Computed values

| formula | space group | method | net magnetic moment per magnetic atom with unconstrained spin directions [μ_B] |
|---|---|---|---|
| Cs₅Fe₃O₆ | No. 19 | r2SCAN+U | 1.00 |